According to DFT (PBEsol), Mg3Se2Te (space group Imm2) has a static permittivity of 7.6.
According to DFT (r2SCAN), the potassium copper hydride KCuH2 (space group C2/m) (+2% [001] uniaxial strain) has a static permittivity of 8.9.
According to r²SCAN and HSE06, SrGeRuO6 (space group P-31c) has a static permittivity of 15.3.
At the DFT (PBEsol) level, CK4N4Si (space group C2/m) (remark: doubtful) shows a static permittivity of 8.3.